Computed values

PET-OMAD-S (machine-learned potential) predicts that cubic barium fluoride (-1.5% uniaxial strain along [110]) has an average lattice thermal conductivity at room temperature of 5.661 W/(m K) and a directionally averaged lattice thermal conductivity at room temperature without isotope scattering of 5.673 W/(m K). When unstrained BaF2 (Fm-3m) is measured, the thermal conductivity is 11.72 W/(m K) (single crystal). PET-OMat-S (machine-learned potential) gives B3 aluminum arsenide (at 2 GPa) an average lattice thermal conductivity at room temperature of 75.15 W/(m K) and a directionally averaged lattice thermal conductivity at room temperature without isotope scattering of 75.15 W/(m K). In experiments on AlAs (zincblende, F-43m) at ambient pressure, the thermal conductivity is 91 W/(m K) (298 K).